Computed values

Formula, Symmetry, Functional, Linear specific heat coefficient [mJ/(mol K²)]
NaAgIn4Pb, #123, PBEsol with the coupling to phonons, 13.46